* A15 Ti3Sb: DFT-PBEsol volume of the conventional unit cell (8 atoms) 136.7 Å³, volume per atom 17.09 Å³
* Sm2Fe15Al2N3 in R-3m: DFT (r2SCAN) volume of the conventional unit cell (hexagonal axes, Z = 3) 840.8 Å³
* zinc blende hafnium(IV) carbide: PET-OMAD-S (machine-learned potential) volume of the conventional unit cell (8 atoms) 125.0 Å³
* SrCu2SiTe4 in #23: hybrid DFT (HSE06) volume of the conventional unit cell 475.4 Å³, number of atoms in the cell 16
* Hg3Zn5S7Se in #156: Stillinger-Weber (force field) volume of the conventional unit cell 353.1 Å³, number of formula units Z 1
* NaNbS2 in #194: DFT (r2SCAN) volume of the conventional unit cell (8 atoms) 142.4 Å³
* Cd6SSe2Te3 in Cm: PET-OMAD-S (machine-learned potential) volume of the conventional unit cell 730.9 Å³, number of formula units Z 2
* Ni2InNbO6 in #146: r2SCAN+U volume of the conventional unit cell (hexagonal axes) 332.4 Å³, number of formula units Z 3
* TiAlTa2C4 in P2/m: hybrid DFT (HSE06) volume of the conventional unit cell (Z = 1) 83.42 Å³, volume per atom 10.43 Å³
* Ta9Cu in #65: DFT (r2SCAN) volume of the conventional unit cell (20 atoms) 350.5 Å³
* Au2SO4 (aurous sulfate) in #88: r2SCAN+rVV10 volume of the conventional unit cell 404.0 Å³, number of formula units Z 4, volume per atom 14.43 Å³
* ZnCdHg3STe4 in #8: SG4 volume of the conventional unit cell 621.6 Å³, number of formula units Z 2
* Ba5Mg in Cmmm: DFT (r2SCAN) volume of the conventional unit cell (Z = 2) 667.4 Å³
* Li6SnGe2O9 in #12: DFT (r2SCAN) volume of the conventional unit cell (Z = 4) 642.2 Å³
* CaMg2SbAs in P3m1: DFT-PBEsol volume of the conventional unit cell (Z = 1) 126.5 Å³, volume per atom 25.30 Å³
* LiTaS3 in #62: PET-OMAD-S (machine-learned potential) volume of the conventional unit cell 363.0 Å³, number of atoms in the cell 20, volume per atom 18.15 Å³